Computed values

We ran r2SCAN+rVV10 on Bi$_{3}$AuS$_{5}$ [C2/m] and found that its elastic constant (C11) is 56.3 GPa, its elastic constant (C12) is 33.5 GPa, its elastic constant (C13) is 43.8 GPa, its elastic constant (C22) is 81.2 GPa, its elastic constant (C23) is 31.0 GPa and its elastic constant (C33) is 90.4 GPa. We ran DFT-HSE06 on La$_{3}$SnS$_{6}$ [Cmc2$_{1}$] and found that its calculated band gap is 0.00 eV. When YBiS$_{3}$ [P2$_{1}$/m] (600 K) is calculated with r2SCAN+rVV10, the cubic forces at classical thermal displacements percent of harmonic is 26, the four phonon percent of heat carrying phonons scattering is 9 and the tunnelling percent of conductivity is 10. When InAlTe3 [Cc] is calculated with r2SCAN and r2SCAN+rVV10 (remark: signs depend on the cell's orientation), the Pockels coefficient (r13) is -3.62 pm/V, the Pockels coefficient (r51) is -2.87 pm/V, the Pockels coefficient (r31) is 0.23 pm/V and the Pockels coefficient (r53) is 0.03 pm/V. We ran DFT-r2SCAN on Sc$_{8}$MgHf$_{2}$ [C2/m] and found that its field gradient Vzz (Mg) is 0.15 ×10²¹ V/m², its field gradient's asymmetry (Mg) is 0.72, its quadrupole coupling size (Mg) is 0.728 MHz, its highest NQR line (Mg) is 0.202 MHz, its field gradient Vzz (Hf) is 6.50 ×10²¹ V/m² and its field gradient's asymmetry (Hf) is 0.82. We ran DFT-r2SCAN on LaIrZn [Pnma] and found that its field gradient Vzz (La) is 4.36 ×10²¹ V/m², its field gradient's asymmetry (La) is 0.48, its quadrupole coupling size (La) is 21.7 MHz, its highest NQR line (La) is 4.54 MHz, its field gradient Vzz (Zn) is 1.94 ×10²¹ V/m² and its field gradient's asymmetry (Zn) is 1. We ran DFT-r2SCAN on MgNb$_{3}$Fe$_{8}$ [R3m] and found that its resistivity times mean free path along worst axis is 20.6 ×10⁻¹⁶ Ω m² and its spin polarisation of current is 1 %. When Cu$_{4}$Zn$_{3}$Al [R-3m] is calculated with DFT-r2SCAN, the spin polarisation of the current, negative for the minority spin is 0.00 %, the lowest plasma frequency of any direction is 8.58 eV, the highest plasma frequency of any direction is 9.02 eV, the resistivity times mean free path is 8.4 10⁻¹⁶ Ω m², the resistivity times mean free path, along the best axis is 8.1 10⁻¹⁶ Ω m² and the resistivity times mean free path, along the worst axis is 9.1 10⁻¹⁶ Ω m². We ran DFT-r2SCAN on BaAlSn [Pnma] and found that its quadrupole coupling size (Al) is 4.01 MHz, its highest NQR line (Al) is 1.17 MHz, its field gradient Vzz (Sn) is 9.77 ×10²¹ V/m² and its field gradient's asymmetry (Sn) is 0.35. We ran r2SCAN+rVV10 with HSE06 band edges on the B2 VTc(110)/tetragonal AgGaSe$_{2}$(101) interface, coincidence cell 2 (remark: this method failed a lab check: a barrier's change between two metals on one substrate) and found that its electron barrier is 0.383 eV and its hole barrier is 1.01 eV. We ran r2SCAN+rVV10 on fcc Ag(110) on top of monoclinic MgGeO$_{3}$(010), coincidence cell 2 (remark: this method failed a lab check: work of separation) and found that its work of separation is 0.755 J/m². We ran HSE06 with spin–orbit coupling on n-type carriers in BaAgAuSe$_{2}$ [Cmme] and found that its Seebeck coefficient at 600 K (doping 1e+18 per cm³) is -594 μV/K, its Seebeck coefficient at 600 K (doping 1e+19 per cm³) is -398 μV/K, its Seebeck coefficient at 600 K (doping 1e+20 per cm³) is -213 μV/K and its Seebeck coefficient at 600 K (doping 1e+21 per cm³) is -84 μV/K. When TiNbPd [P4/nmm] is calculated with DFT-r2SCAN, the interband ε2 (0.5 eV) is 102, the interband ε2 (0.75 eV) is 68, the interband ε2 (1 eV) is 44, the interband ε2 (1.25 eV) is 31, the interband ε2 (1.5 eV) is 37 and the interband ε2 (2 eV) is 27. We ran DFT-r2SCAN on ScMoO$_{4}$Br [C2/m] and found that its volume is 19.8 Å³ per atom. We ran DFT-HSE06 on SrMgCu$_{2}$Zn$_{2}$ [P-3m1] and found that its lowest optical phonon at the zone centre (negative if imaginary) is 80.98 cm⁻¹. When Tl$_{2}$BeCl$_{4}$ [P2$_{1}$/m] is calculated with r2SCAN+rVV10 shifted to the HSE06 gap, the refractive index at long wavelengths is 1.96, the electronic permittivity is 3.84, the refractive index at 589 nm is 2.01, the birefringence at long wavelengths is 0.018, the birefringence at 589 nm is 0.018 and the Abbe number is 26. When Li on Zn's site in BeZnGe2As4 [I-4] is calculated with r2SCAN with HSE06 band edges, the transition level above valence band (0/-1) is 0.03 eV and the transition level below conduction band (0/-1) is 1.28 eV. When B7P2Bi3Sb2 [R3m] is calculated with SevenNet-l3i5 (machine-learned potential), the volume is 17.4 Å³ per atom. We ran r2SCAN+rVV10 on HfLaAlON glass (27.6 at.% Hf, 8.9 at.% La, 2.3 at.% Al, 39.1 at.% O and 22 at.% N) (remark: a learned potential made the glass; this method failed its lab check; its conductivities tend to be low) and found that its Allen-Feldman thermal conductivity (100 K) is 0.392 W/(m K), its Allen-Feldman thermal conductivity (150 K) is 0.524 W/(m K), its Allen-Feldman thermal conductivity (200 K) is 0.624 W/(m K), its Allen-Feldman thermal conductivity (250 K) is 0.697 W/(m K), its Allen-Feldman thermal conductivity (400 K) is 0.814 W/(m K) and its Allen-Feldman thermal conductivity (500 K) is 0.851 W/(m K). We ran DFT-r2SCAN on ZnGeO3 [Amm2] and found that its strongest infrared line is 780 cm-1, its strongest infrared line's intensity is 782 km/mol, its total infrared intensity is 2703 km/mol and its highest polar longitudinal frequency is 892 cm-1. When the O self-interstitial in GeO$_{2}$ glass (arithmetic mean over sites) is calculated with DFT-HSE06 (remark: this method failed its lab check; a learned potential made the glass), the transition level above valence band (0/-2) is 3.35 eV and the transition level below conduction band (0/-2) is 1.87 eV. We ran DFT-r2SCAN on Rh$_{2}$ZnIn [P4/mmm] and found that its resistivity at 300 K is 3.8 μΩ cm. When La$_{2}$ZnNiS$_{6}$ [P2$_{1}$/c] is calculated with r2SCAN+rVV10, the energy of formation is -1.51 eV per atom. We ran DFT-r2SCAN on Mg2RhIr2Zn5 [P4/mbm] and found that its nearest neighbours (Ir–Zn) is 2.51 Å, its nearest neighbours (Mg–Ir) is 2.56 Å and its nearest neighbours (Rh–Zn) is 2.68 Å. When YSc$_{5}$Se$_{6}$ [C2/m] is calculated with DFT-r2SCAN, the interband ε2 (0.5 eV) is 17, the interband ε2 (0.75 eV) is 5.2, the interband ε2 (1 eV) is 3.3, the interband ε2 (1.25 eV) is 2.6, the interband ε2 (1.5 eV) is 2.6 and the interband ε2 (2 eV) is 2.1. When the N self-interstitial in Mg$_{2}$ZnN$_{2}$ [I4/mmm] (chemical potentials set by the host's decomposition products) is calculated with r2SCAN with HSE06 band edges, the formation energy with Fermi level at valence band top (charge +1) is 2.31 eV, the formation energy with Fermi level at valence band top (charge 0) is 3.04 eV and the formation energy with Fermi level at valence band top (charge -3) is 6.46 eV. We ran r2SCAN, against HSE06's band edges on a Cr-for-Sn substitution in Be$_{2}$SnGeAs$_{4}$ [I-4] and found that its defect's acceptor level, above the valence-band top is 0.60 eV and its defect's deepest level, from the nearer band edge is 0.60 eV. When RhPtGe$_{2}$ [P2$_{1}$/m] is calculated with DFT-r2SCAN, the plasma frequency is 3.93 eV, the rms Fermi velocity is 8.32 ×10⁵ m/s, the resistivity times mean free path is 26.9 ×10⁻¹⁶ Ω m², the lowest plasma frequency is 2.79 eV, the highest plasma frequency is 5.36 eV and the resistivity times mean free path along best axis is 14.7 ×10⁻¹⁶ Ω m². We ran r2SCAN+rVV10 on amorphous In48Zn26Zr26 oxide (remark: a learned potential made the glass) and found that its density is 6.108 g/cm³, its Young's modulus is 109.444 GPa, its mean coordination of the cations is 5.415, its mean bond length is 2.111 Å and its formation energy is -2.281 eV/atom. We ran DFT-r2SCAN on CrMnFe$_{14}$ [Cmmm] and found that its site moments (Cr) is -2.85 μB and its site moments (Mn) is 3.15 μB. When YAgSn [P6$_{3}$mc] (under biaxial strain of +2.4% in the (0001) plane) is calculated with WC, the density of states within about 0.2 eV of the Fermi level is 0.180 states/eV per atom. We ran r2SCAN with spin–orbit coupling on TlThCl$_{5}$ [Immm] and found that its valence spin splitting is 0.00 meV, its valence spin splitting coefficient α is 0.00 eV Å, its conduction spin splitting is 0.00 meV and its conduction spin splitting coefficient α is 0.00 eV Å.